DFT results

## EuPS3 (#14), at a temperature of 300 K
r2SCAN meta-GGA results
lattice component of thermal conductivity (κl): 1.6 W m⁻¹ K⁻¹
kL (no isotope scattering): 1.6 W m⁻¹ K⁻¹
κ_lat (grain size 100 nm): 1.0 W m⁻¹ K⁻¹
lattice thermal diffusivity αL: 1.1 mm²/s
CV/V: 1.54 MJ/(m³ K)
Cv-weighted anharmonic phonon linewidth as % of frequency: 2.5

## CrLa2O2Se2 (#2), at a temperature of 600 K
r2SCAN meta-GGA results
a-axis phonon thermal conductivity κph: 1.8 W m⁻¹ K⁻¹
b-direction phonon thermal conductivity kph: 2.0 W m⁻¹ K⁻¹
c-axis lattice thermal conductivity: 1.3 W m⁻¹ K⁻¹

## RhPdAgO4 (#74), at a temperature of 600 K
r2SCAN meta-GGA results
a-axis phonon thermal conductivity κph: 3.6 W m⁻¹ K⁻¹
b-direction phonon thermal conductivity kph: 3.1 W m⁻¹ K⁻¹
c-axis lattice thermal conductivity: 3.4 W m⁻¹ K⁻¹

## InBaP (#62), at a temperature of 600 K
r2SCAN+rVV10 results
lattice component of thermal conductivity (κl): 1.6 W m⁻¹ K⁻¹
kL (no isotope scattering): 1.6 W m⁻¹ K⁻¹
κ_lat (grain size 100 nm): 1.2 W m⁻¹ K⁻¹
lattice thermal diffusivity αL: 1.2 mm²/s
CV/V: 1.37 MJ/(m³ K)
Cv-weighted anharmonic phonon linewidth as % of frequency: 5.6

## VAlSr2O5 (#46), at a temperature of 600 K
r2SCAN+U results
lattice component of thermal conductivity (κl): 2.6 W m⁻¹ K⁻¹
kL (no isotope scattering): 2.6 W m⁻¹ K⁻¹
κ_lat (grain size 100 nm): 2.2 W m⁻¹ K⁻¹
lattice thermal diffusivity αL: 0.88 mm²/s
CV/V: 2.94 MJ/(m³ K)
Cv-weighted anharmonic phonon linewidth as % of frequency: 4.6

## FeInF6 (P-31c), at 300 K
r2SCAN+U results
a-axis phonon thermal conductivity κph: 3.6 W m⁻¹ K⁻¹
b-direction phonon thermal conductivity kph: 3.6 W m⁻¹ K⁻¹
c-axis lattice thermal conductivity: 6.7 W m⁻¹ K⁻¹

## PdRb2F6 (#186), at a temperature of 300 K
r2SCAN meta-GGA results
a-axis phonon thermal conductivity κph: 0.78 W m⁻¹ K⁻¹
b-direction phonon thermal conductivity kph: 0.78 W m⁻¹ K⁻¹
c-axis lattice thermal conductivity: 0.62 W m⁻¹ K⁻¹

## TiScSbO6 (#163), at a temperature of 600 K
r2SCAN meta-GGA results
a-axis phonon thermal conductivity κph: 3.8 W m⁻¹ K⁻¹
b-direction phonon thermal conductivity kph: 3.8 W m⁻¹ K⁻¹
c-axis lattice thermal conductivity: 3.2 W m⁻¹ K⁻¹

## AuNiCuO4 (#74), at a temperature of 300 K
r2SCAN+U results
remark: metallic, and in good metals electrons carry most of the heat; the lattice part leaves out scattering by electrons, so may be too high
lattice component of thermal conductivity (κl): 7.6 W m⁻¹ K⁻¹
kL (no isotope scattering): 7.6 W m⁻¹ K⁻¹
κ_lat (grain size 100 nm): 4.7 W m⁻¹ K⁻¹
lattice thermal diffusivity αL: 2.5 mm²/s
CV/V: 3.04 MJ/(m³ K)
Cv-weighted anharmonic phonon linewidth as % of frequency: 3.1

## ScBiSr2O6 (#14), at a temperature of 300 K
r2SCAN meta-GGA results
a-axis phonon thermal conductivity κph: 3.6 W m⁻¹ K⁻¹
b-direction phonon thermal conductivity kph: 3.5 W m⁻¹ K⁻¹
c-axis lattice thermal conductivity: 3.8 W m⁻¹ K⁻¹

## U2(C2O4)F6·2H2O (#15), at a temperature of 300 K
r2SCAN+U results
a-axis phonon thermal conductivity κph: 2.2 W m⁻¹ K⁻¹
b-direction phonon thermal conductivity kph: 1.6 W m⁻¹ K⁻¹
c-axis lattice thermal conductivity: 2.8 W m⁻¹ K⁻¹

## AuBaO2 (#12), at a temperature of 600 K
r2SCAN meta-GGA results
a-axis phonon thermal conductivity κph: 2.6 W m⁻¹ K⁻¹
b-direction phonon thermal conductivity kph: 1.3 W m⁻¹ K⁻¹
c-axis lattice thermal conductivity: 1.4 W m⁻¹ K⁻¹

## InZnON (#26), at a temperature of 600 K
r2SCAN meta-GGA results
a-axis phonon thermal conductivity κph: 7.7 W m⁻¹ K⁻¹
b-direction phonon thermal conductivity kph: 6.3 W m⁻¹ K⁻¹
c-axis lattice thermal conductivity: 8.1 W m⁻¹ K⁻¹

## pyrochlore Ru2Tm2O7, at a temperature of 300 K
r2SCAN meta-GGA results
lattice component of thermal conductivity (κl): 4.4 W m⁻¹ K⁻¹
kL (no isotope scattering): 4.4 W m⁻¹ K⁻¹
κ_lat (grain size 100 nm): 2.7 W m⁻¹ K⁻¹
lattice thermal diffusivity αL: 1.6 mm²/s
CV/V: 2.77 MJ/(m³ K)
Cv-weighted anharmonic phonon linewidth as % of frequency: 3.4

## 6H-SiC (#186), at a temperature of 600 K
r2SCAN meta-GGA results
lattice component of thermal conductivity (κl): 140 W m⁻¹ K⁻¹
kL (no isotope scattering): 150 W m⁻¹ K⁻¹
κ_lat (grain size 100 nm): 60 W m⁻¹ K⁻¹
lattice thermal diffusivity αL: 42 mm²/s
CV/V: 3.33 MJ/(m³ K)
Cv-weighted anharmonic phonon linewidth as % of frequency: 0.36

## CaAlGeF (P4/nmm), at 600 K
r2SCAN meta-GGA results
a-axis phonon thermal conductivity κph: 3.2 W m⁻¹ K⁻¹
b-direction phonon thermal conductivity kph: 3.2 W m⁻¹ K⁻¹
c-axis lattice thermal conductivity: 1.3 W m⁻¹ K⁻¹